formula	space group	system	method	remark	result
rhombohedral SnSe2	R-3m	n-type carriers	HSE06 + SOC	-	Seebeck coefficient at 300 K (doping 1e+18 per cm³) -458 μV/K; Seebeck coefficient at 300 K (doping 1e+19 per cm³) -264 μV/K; Seebeck coefficient at 300 K (doping 1e+20 per cm³) -99 μV/K; Seebeck coefficient at 300 K (doping 1e+21 per cm³) -24 μV/K
triclinic Rb2SrPuBr8	P-1	-	r²SCAN+U	-	field gradient Vzz (Rb) 1.98 ×10²¹ V/m²; field gradient's asymmetry (Rb) 0.75; quadrupole coupling size (Rb) 6.38 MHz; highest NQR line (Rb) 3.48 MHz; field gradient Vzz (Sr) -8.19 ×10²¹ V/m²; field gradient's asymmetry (Sr) 0.76
orthorhombic CO2	Ibam	-	LDA	doubtful: it includes the strain energy of another functional's geometry	formation energy -1.1 eV/atom
tetragonal RbAgC2	P4/mmm	-	PBEsol	-	formation energy 0.4 eV/atom
melt-quenched amorphous Ge0.39S0.61	-	-	r²SCAN with HSE06's shift	a learned potential made the glass; this method failed a lab check: Tauc gap, between like materials	theoretical Tauc gap 2.106 eV
BaUP2S8	P42/mbc	-	HSE06	-	theoretical least direct gap 2.58 eV
rhombohedral TiVO3	R3c	-	r2SCAN	-	bulk modulus 213 GPa
tetragonal CrGeON	P4/nmm	-	HSE06	-	theoretical band gap 0.0 eV
Tl2HgCl2F2	I4/mmm	-	r²SCAN+rVV10	-	hole mass (in the ab plane) 1.6 m_e; hole mass (along c) 1.4 m_e
CdBeSe2	Pmc21	-	r2SCAN	-	vibrational free energy (50 K) 38 meV/atom; vibrational free energy (100 K) 34 meV/atom; vibrational free energy (200 K) 15 meV/atom; vibrational free energy (298 K) -14 meV/atom; vibrational free energy (600 K) -144 meV/atom; vibrational free energy (1000 K) -374 meV/atom
HfZrO4	Pc	F on O's site next to La on Hf's site, an ordered alloy	HSE06	-	net spin moment (charge +1) 1 μB; net spin moment (charge 0) 0 μB; net spin moment (charge -1) 1 μB; net spin moment (charge -2) 0 μB
α-Ca(BH4)2	Fddd	n-type carriers	r²SCAN + SOC	-	highest power factor over relaxation time (300 K) 3.7 ×10¹⁰ W/(m K² s); highest power factor over relaxation time (600 K) 10 ×10¹⁰ W/(m K² s); highest power factor over relaxation time (900 K) 17 ×10¹⁰ W/(m K² s)